Simulation summary

When SnS2 (Fd-3m) is calculated with LDA, the unit cell volume (Z = 16) is 1071 Å³.

We ran EAM (force field) on CoNi3Cu2 (P3m1) and found that its unit cell volume is 67.47 Å³, its number of atoms in the cell is 6 and its volume per atom is 11.24 Å³.

When MoPdRb2S4 (Fddd, orthorhombic) is calculated with r²SCAN+rVV10, the unit cell volume (64 atoms) is 1718 Å³ and the volume per atom is 26.85 Å³.

When Al4GaInN6 (Cm, monoclinic) is calculated with PBEsol, the unit cell volume is 273.3 Å³ and the number of formula units Z is 2.

We ran PBEsol on Pt3Mo (Pmmm, orthorhombic) and found that its unit cell volume is 59.74 Å³ and its number of formula units Z is 1.

We ran r2SCAN on Cd2SnGeAs4 (I-4) and found that its unit cell volume is 429.6 Å³ and its number of atoms in the cell is 16.

We ran PET-OMAD-S (machine-learned potential) on Ga3Rh2PtSc3 (P-62m, hexagonal) and found that its unit cell volume (Z = 1) is 148.9 Å³.

We ran r2SCAN on PtMg2Si (P63/mmc, hexagonal) and found that its unit cell volume is 134.3 Å³, its number of atoms in the cell is 8 and its volume per atom is 16.79 Å³.